HfMgO$_{6}$Sc$_{2}$ (R3, rhombohedral) by MS0 -> unit cell volume (hexagonal axes, 30 atoms) 348.8 Å³
AgAuBr$_{2}$Cl$_{4}$Cs$_{2}$ (Fmmm, orthorhombic) by optB88-vdW -> volume of the conventional unit cell 1196 Å³, number of formula units Z 4
BaO$_{6}$PbSn$_{2}$ (Amm2, orthorhombic) by GGA-PBEsol -> conventional cell volume (Z = 2) 278.0 Å³
O$_{6}$ReSr$_{3}$ (I4/m, tetragonal) by r²SCAN -> volume of the conventional unit cell (20 atoms) 293.3 Å³